DFT results

Calculations on Ba4Te3O (space group Pm-3m) with PBEsol+D3(BJ) (remark: doubtful: it includes the strain energy of another functional's geometry) yield an enthalpy of mixing ΔH_mix from the Fm-3m end members BaO and BaTe of 330.1 meV atom⁻¹.